Simulation summary

Ga3In4As4Sb3 (space group R3m) was studied in r²SCAN, where its unit-cell volume (hexagonal axes, 42 atoms) equals 1204 Å³. Within PBEsol, AgRhPdZn (space group F$\bar{4}$3m) is found to have a unit-cell volume (16 atoms) of 232.0 Å³. Within r²SCAN, MgAl$_{2}$P$_{2}$ (space group R$\bar{3}$m) is found to have a unit-cell volume (hexagonal axes, 15 atoms) of 293.0 Å³. Pt$_{3}$TeS$_{5}$ (space group Cm) was studied in HSE06+D3(BJ), where its unit-cell volume equals 329.5 Å³, its number of formula units Z equals 2 and its volume per atom equals 18.30 Å³. Within r2SCAN+U, rhodium vanadate (RhVO$_{4}$) (space group P2$_{1}$2$_{1}$2) is found to have a unit-cell volume (12 atoms) of 119.4 Å³. TiTeHBr (space group R3m) was studied in r2SCAN+D3(BJ)-ATM+SOC, where its unit-cell volume (hexagonal axes) equals 227.2 Å³ and its number of formula units Z equals 3. Within optB88-vdW, BaAgP (space group P63/mmc) is found to have a unit-cell volume (6 atoms) of 160.0 Å³. In$_{2}$GaP$_{2}$As (space group I$\bar{4}$m2) was studied in PBEsol, where its unit-cell volume equals 292.8 Å³, its number of formula units Z equals 2 and its volume per atom equals 24.40 Å³. Within r2SCAN+rVV10, MnNi6GeTe (space group Cmcm) is found to have a unit-cell volume of 479.2 Å³, a number of formula units Z of 4 and a volume per atom of 13.31 Å³. Within r²SCAN, HfTi$_{3}$C$_{3}$Si (space group R3m) is found to have a unit-cell volume (hexagonal axes, 24 atoms) of 294.7 Å³ and a volume per atom of 12.28 Å³. nickel molybdate (NiMoO$_{4}$) (space group I4$_{1}$md) was studied in r2SCAN+U, where its unit-cell volume equals 258.2 Å³ and its number of atoms in the cell equals 24. YLaSi2O7 (space group C2) was studied in PBEsol, where its unit-cell volume (Z = 2) equals 299.9 Å³.